First-principles data

F6HgK2Pd in Fm-3m, #225, transition: Néel; r2SCAN fit to orders, Monte Carlo; T_N (fit to magnetic configurations) 64 K
MgAl2O4 spinel in Fd-3m; PBE+D3(BJ); directional harmonic mean hole mass ⟨1/m_h*⟩⁻¹ 2.292 mₑ
hcp Y in P63/mmc; GGA-PBEsol; elastic stiffness coefficient c33 83.74 GPa; elastic stiffness coefficient c44 25.99 GPa; Drude plasma energy ħω_p averaged over directions 4.149 eV; ω_p (basal plane) 3.488 eV; ħω_p,c 5.227 eV; (ρλ)_avg over directions 9.841 10⁻¹⁶ Ω m²; vs expt.: C33 = 76.9 GPa (hcp, single crystal, 300 K), C44 = 24.31 GPa (hcp, single crystal, 300 K, adiabatic)
NiAs-type scandium monotelluride in P6_3/mmc, #194, +2.4% [0001] uniaxial strain, lateral dimensions fixed; MACE-MPA-0 (machine-learned potential); lowest zone-center optical phonon frequency (negative if imaginary) 103.1 1/cm